DFT results

At the r2SCAN level, Pt₉Rh₃Ru₄ (Pm3̄m, no. 221) shows a formation energy from the elements of 0.0 eV per atom. At the r2SCAN level, Nb₂ReTc (Fm3̄m, no. 225) shows a formation energy from the elements of -0.4 eV per atom. At the r2SCAN level, Co₂Mn₂Si₄Th₃ (Immm, no. 71) shows a formation energy from the elements of -0.6 eV per atom. At the r²SCAN+U level, CoF₆Mg (R3̄, no. 148) shows a formation energy from the elements of -2.5 eV per atom. At the PBE level, MnO₄Y (I4₁/amd, no. 141) shows a formation energy from the elements of -2.4 eV per atom. According to r2SCAN, CoMnO₅P (C2/c, no. 15) has a formation energy from the elements of -2.0 eV per atom. According to PBEsol, Al₂B₄Mg (Immm, no. 71) has a formation energy from the elements of -0.1 eV per atom. According to r²SCAN+rVV10, Cl₂O₂Ta (P2/c, no. 13) has a formation energy from the elements of -2.2 eV per atom. At the r2SCAN level, CaCuH₃ (Pm3̄m, no. 221) shows a formation energy from the elements of -0.4 eV per atom. At the r2SCAN level, Mo3P (Pm-3n) shows a formation energy from the elements of -0.2 eV per atom. According to r²SCAN+rVV10, Y(CO₃)(OH)·H₂O (Cmc2₁, no. 36) has a formation energy from the elements of -1.9 eV per atom. According to r2SCAN, CdInLa₆ (Fm3̄m, no. 225) has a formation energy from the elements of -0.3 eV per atom. At the r2SCAN level, Al₇Ga₂Pt₆ (R3̄, no. 148) shows a formation energy from the elements of -1.0 eV per atom. At the r2SCAN level, W4Co11Al5 (I4/m) shows a formation energy from the elements of -0.2 eV per atom. At the r²SCAN+D3(BJ) level, CdO₃SnZn (P4mm, no. 99) shows a formation energy from the elements of -1.1 eV per atom. According to r2SCAN, NaNSe3 (R-3c) (remark: doubtful: it includes the strain energy of another functional's geometry) has a formation energy from the elements of 0.2 eV per atom.